Computed values

At the optPBE-vdW level, GeHf$_{2}$Nb$_{3}$Si$_{2}$V (Amm2) (remark: doubtful: it includes the strain energy of another functional's geometry) shows a ΔH$_{f}$ of -0.44 eV/atom.
According to r2SCAN, Sr4FeCu2ZnGe4 (P3m1) has a ΔH$_{f}$ of -0.45 eV/atom.
According to PBEsol, CaPdPtGe2 (I-4m2) has a ΔH$_{f}$ of -0.76 eV/atom.
According to r2SCAN, Sr2Zn7F18 (P-1) has a ΔH$_{f}$ of -2.94 eV/atom.
At the r2SCAN+U level, a random solid solution of GdCr$_{0.25}$Ti$_{0.75}$O$_{3}$ (Pnma) shows a ΔH$_{f}$ of -3.45 eV/atom.
According to r2SCAN, Na$_{3}$O$_{4}$Rh (P2/c) has a ΔH$_{f}$ of -1.38 eV/atom.
According to r2SCAN, Ca$_{2}$La$_{2}$MgO$_{12}$Ti$_{3}$ (P2$_{1}$/c) has a ΔH$_{f}$ of -3.48 eV/atom.
According to r2SCAN, Ta4Nb2Mn7H3 (R32) has a ΔH$_{f}$ of -0.10 eV/atom.
At the r2SCAN level, O$_{3}$Rb$_{3}$Ru (Cmcm) shows a ΔH$_{f}$ of -1.32 eV/atom.
According to r2SCAN, Ir$_{2}$SnY$_{2}$ (C2/c) has a ΔH$_{f}$ of -0.91 eV/atom.
At the r2SCAN level, Na$_{2}$O$_{6}$OsTl$_{2}$ (C2/m) shows a ΔH$_{f}$ of -1.22 eV/atom.
At the r2SCAN+D3(BJ) level, Br$_{5}$K$_{2}$P (C2) (remark: doubtful: it includes the strain energy of another functional's geometry) shows a ΔH$_{f}$ of -1.27 eV/atom.
At the LDA level, CdSn2S3 (Cmcm) (remark: doubtful: it includes the strain energy of another functional's geometry) shows a ΔH$_{f}$ of -0.67 eV/atom.
At the r2SCAN level, ClH$_{2}$LuO$_{2}$ (P2$_{1}$/m) shows a ΔH$_{f}$ of -2.26 eV/atom.
At the r2SCAN level, TlLa2SbO7 (Imma) shows a ΔH$_{f}$ of -2.48 eV/atom.
According to mBEEF, TiNi4Ge5 (P4/mmm) (remark: doubtful: it includes the strain energy of another functional's geometry) has a ΔH$_{f}$ of -0.19 eV/atom.
At the r2SCAN level, Co$_{2}$NiSn$_{2}$ (P3m1) shows a ΔH$_{f}$ of 0.13 eV/atom.
At the r2SCAN level, Pr3SiN3Se2 (R-3) shows a ΔH$_{f}$ of -1.82 eV/atom.
According to optB88-vdW, BiSnSbTe4 (R3m) (remark: doubtful: it includes the strain energy of another functional's geometry) has a ΔH$_{f}$ of -0.21 eV/atom.
According to PBEsol, Ag2CrInO4 (C2/m) (remark: not the ground state) has a ΔH$_{f}$ of -1.16 eV/atom.
At the r2SCAN level, InN$_{4}$Y$_{3}$ (Cmmm) shows a ΔH$_{f}$ of -1.44 eV/atom.
At the r2SCAN level, BiInSn$_{4}$ (C2/m) shows a ΔH$_{f}$ of 0.19 eV/atom.
At the PBE0 level, O$_{56}$P$_{16}$TiZr$_{7}$ (P$\bar{1}$) shows a ΔH$_{f}$ of -2.77 eV/atom.
According to r2SCAN, Fe$_{2}$Zn (I4$_{1}$/amd) has a ΔH$_{f}$ of 0.01 eV/atom.
At the r2SCAN level, Al$_{2}$HfMn$_{3}$ (P4/mmm) shows a ΔH$_{f}$ of -0.23 eV/atom.
According to r2SCAN, Na2Al2O(BO3)2 (Cc) has a ΔH$_{f}$ of -2.78 eV/atom.
At the r2SCAN level, CaGe$_{2}$ (calcium digermanide) (P$\bar{3}$m1) shows a ΔH$_{f}$ of -0.56 eV/atom.
At the B3LYP level, BaZrN2 (P4/nmm) shows a ΔH$_{f}$ of -1.46 eV/atom.
According to r2SCAN-L, Al$_{6}$Ga$_{2}$Mn (P$\bar{6}$2m) has a ΔH$_{f}$ of -0.04 eV/atom.
According to r2SCAN, Fe$_{12}$La (I4/mmm) has a ΔH$_{f}$ of 0.08 eV/atom.
According to r2SCAN, Cu$_{2}$O$_{4}$Ti (P2) has a ΔH$_{f}$ of -1.83 eV/atom.
At the r2SCAN level, BeS$_{3}$Zn$_{2}$ (Imm2) shows a ΔH$_{f}$ of -1.06 eV/atom.